Calculated properties

Compound	Space group	Method	Electron Fröhlich coupling constant	Polaronic binding energy of a conduction electron [meV]	Electron polaron effective mass [m₀]	Hole Fröhlich parameter αh	Polaron binding energy Ep (holes) [meV]	Polaron mass for holes [m₀]
Ca4LiB3N6	Im-3m	r²SCAN	1.74	103	0.59	2.42	144	1.3